Fe₃Ni (P2/m, #10) / r²SCAN / net magnetic moment per formula unit 9.06 μB
Bi₂FeAlO₆ (R3, #146) / GGA-PBEsol (remark: not the ground state) / total spin moment 5.0 μB per formula unit
NbNCl (Pmmn, #59) / r2SCAN+rVV10 / net moment 0.00 μB per formula unit
TbCoC (P4₂/mmc, #131) / r²SCAN (remark: 4f moments left out) / magnetic moment per formula unit 0.00 μB
ScOCl (P4/nmm) / HSE06+D3 / net magnetic moment per formula unit 0.00 μB
Bi3Te4 (R-3m) / r2SCAN+rVV10 / total spin moment per formula unit 0.00 μB
YPt₃Ga₂ (P6mm, #183) / r²SCAN / net moment 0.00 μB/formula unit
PbGe₃Se₄ (Pm, #6) / optB86b-vdW / net magnetic moment per formula unit 0.00 μB
PbPtSe (Pca2₁, #29) / r2SCAN+rVV10 / magnetic moment 0.00 μB/formula unit
CsPbSb (P6₃mc, #186) / r2SCAN+rVV10 / magnetic moment 0.00 μB/formula unit
Hf₂Co₄Ga₃ (C2/m, #12) / TASK (remark: other calculations of this phase find no net moment) / net magnetic moment per formula unit 1.38 μB
LiBaP (P6₃/mmc, #194) / HSE / magnetic moment 0.00 μB/formula unit
LaTiTaO₆ (Pna2₁, #33) / r²SCAN / net moment 0.00 μB per formula unit
Ba₂BeSi₃ (P6̄m2, #187) / r²SCAN / magnetic moment per formula unit 0.00 μB
ScTeI (Pmmn, #59) / r2SCAN+rVV10 / total spin moment 0.00 μB per formula unit
AcBi (Fm3̄m, #225) / r²SCAN / total spin moment 0.00 μB/formula unit
(ClO₂)IrF₆ (Pmmn, #59) / r2SCAN+rVV10 (remark: the magnetic order is undecided) / total magnetic moment 0.00 μB/formula unit
CaNbO₄ (P1̄, #2) / HSEsol / magnetic moment per formula unit 0.00 μB
Ni₃Si (Pm3̄n, #223) / r²SCAN / magnetic moment 0.00 μB per formula unit
Gd₂NiSi₂ (Amm2, #38) / r²SCAN / total magnetic moment per formula unit 14.98 μB
MoPt₄Se₁₀ (C2/m, #12) / rev-vdW-DF2 (remark: another spin order may be lower) / magnetic moment 1.15 μB per formula unit
InTi4NiSe8 (F-43m) / LDA (remark: another spin order may be lower) / magnetic moment 1.4 μB/formula unit
Ca₂CoO₃ (Immm, #71) / HSE / total magnetic moment per formula unit 1.00 μB
Fe₃Cu (Pm3̄m, #221) / PBEsol+SOC / magnetic moment 6.07 μB/formula unit